Simulation summary

crystal	symmetry	case	method	result	experimental value
defect chalcopyrite MnGa₂Se₄ (001)	-	terminated by half a layer of Ga over 2 Se	r²SCAN	mean surface energy γ 0.75 J/m²; occupied surface-state level above the bulk VBM 0.29 eV; lowest empty surface level below the bottom of the conduction band 0.92 eV; mean tensile surface stress averaged over in-plane directions 0.6 N/m	-
RbCr3O5	C2/m	-	HSE	theoretical band gap Eg 3.99 eV	-
Zr₃IrCu₂Al₃	P6̄2m	-	r²SCAN	real part ε1 of the complex permittivity for 633 nm light -0.04; imaginary dielectric function ε2(633 nm) 22	-
ScV2Ru3	P4/mmm	-	r²SCAN	Drude plasma frequency 3.61 eV; square root of the mean-square Fermi velocity 3.25 ×10⁵ m/s; product of electrical resistivity ρ and carrier mean free path λ 14.1 ×10⁻¹⁶ Ω m²; lowest free-carrier plasma energy 2.30 eV; maximum plasma frequency 4.11 eV; ρλ product along the best axis 10.9 ×10⁻¹⁶ Ω m²	-
NbO₂	P2₁/c	-	G0W0 with spin-orbit coupling	theoretical band gap Eg 1.23 eV	NbO2 (I41/a): band gap = 0.88 eV
AgRhF₅	C2/c	-	r²SCAN	nearest-neighbour Rh–F distance 1.91 Å; nearest-neighbour Ag–F distance 2.19 Å	-
BGO (Bi₄Ge₃O₁₂)	-	neutral O vacancy, μ_O at the O-rich limit	r²SCAN	energy of formation 3.53 eV	-
TiPd₁₂Bi₃	P4/mmm	-	r²SCAN	mean atomic volume 16.6 Å^3/atom	-